Computed values

[HSE06+D3] arsenic oxychloride [P4/nmm]: unit cell volume = 95.84 Å³, number of atoms in the cell = 6
[DFT (PBEsol)] GST124 [I-4m2]: unit cell volume (14 atoms) = 429.9 Å³, volume per atom = 30.71 Å³
[PET-OMat-S (machine-learned potential)] CsTlIn2Cl4 [P2/m]: unit cell volume (Z = 1) = 292.7 Å³
[BEEF-vdW] MgSiPAs [I212121]: unit cell volume (Z = 4) = 361.7 Å³
[BLYP] CaYB2Se6 [R-3]: unit cell volume (hexagonal axes) = 835.7 Å³, number of formula units Z = 3, volume per atom = 27.86 Å³
[DFT (r2SCAN)] LaCo2B2C [I4/mmm]: unit cell volume = 140.9 Å³, number of formula units Z = 2, volume per atom = 11.74 Å³
[PBEsol+D3(BJ)] In2SnS5 [P1]: unit cell volume = 208.6 Å³, number of atoms in the cell = 8
[DFT (r2SCAN)] La5InSn2 [I4/mcm]: unit cell volume = 1076 Å³, number of atoms in the cell = 32
[DFT (r2SCAN)] Gd2Re2B2C [C2/m]: unit cell volume = 216.7 Å³, number of atoms in the cell = 14
[DFT (r2SCAN)] Zr6Nb6C11 [C2/m]: unit cell volume = 580.5 Å³, number of atoms in the cell = 46
[DFT (PBEsol)] CdSc4Ir2 [R-3m]: unit cell volume (hexagonal axes, Z = 3) = 404.7 Å³
[DFT (PBEsol)] LiGa [Fd-3m]: unit cell volume (16 atoms) = 232.7 Å³
[DFT (PBE)] B2 AlRu: unit cell volume (2 atoms) = 27.21 Å³, volume per atom = 13.60 Å³
[PET-MAD-S 1.6 (machine-learned potential)] InAlSb2 [P-4m2]: unit cell volume = 128.5 Å³, number of formula units Z = 1
[DFT (PBEsol)] PbSn4Te5 [I4/mmm]: unit cell volume (20 atoms) = 632.2 Å³, volume per atom = 31.61 Å³
[SCAN+rVV10] Ga6NP5 [P3m1]: unit cell volume = 223.4 Å³, number of atoms in the cell = 12